Simulation summary

Q: What does r²SCAN+D3(BJ) give for OSeZn₂ (space group #115)?
A: The unit cell volume (Z = 2) is 129.7 Å³.

Q: What does DFT-r2SCAN give for LaPdSb (space group #216)?
A: The unit cell volume is 318.6 Å³ and the number of formula units Z is 4.

Task: estimate the r²SCAN+D4 result for Bi₂CdO₄ (space group #12).
Answer: unit cell volume (Z = 4) 473.2 Å³ and volume per atom 16.90 Å³

Task: estimate the DFT-PBEsol result for YHfB4 (space group Immm).
Answer: unit cell volume 128.4 Å³, number of formula units Z 2 and volume per atom 10.70 Å³

Q: What does DFT-r2SCAN give for Fe₃Sb₄U₃ (space group #220)?
A: The unit cell volume (40 atoms) is 865.2 Å³.

Q: What does DFT-r2SCAN give for CuMgPd₂ (space group #123)?
A: The unit cell volume (Z = 1) is 56.76 Å³.

Q: What does DFT (LDA) give for RbHS (space group I4/m)?
A: The unit cell volume is 482.5 Å³ and the number of atoms in the cell is 24.

Task: estimate the DFT-r2SCAN result for Al₁₀C₁₀Ho₃Rb (space group #194).
Answer: unit cell volume (48 atoms) 630.2 Å³ and volume per atom 13.13 Å³

Task: estimate the PET-OMat-S (machine-learned potential) result for GaPdRuZr (space group #216).
Answer: unit cell volume 259.5 Å³ and number of formula units Z 4

Q: What does DFT-r2SCAN give for Yb5Si3O12S (space group P63/m)?
A: The unit cell volume is 530.9 Å³, the number of atoms in the cell is 42 and the volume per atom is 12.64 Å³.

Task: estimate the DFT-r2SCAN result for NaCdF3 (space group R3c).
Answer: unit cell volume (hexagonal axes) 426.0 Å³ and number of formula units Z 6

Task: estimate the HSE12 result for C₅Mo₂Si₃ (space group #160).
Answer: unit cell volume (hexagonal axes) 332.9 Å³ and number of atoms in the cell 30